Simulation summary

* tetragonal Al2CuAgS4 [I-42m], neutral V_Al, Al-rich: r2SCAN unrelaxed formation energy 5.26 eV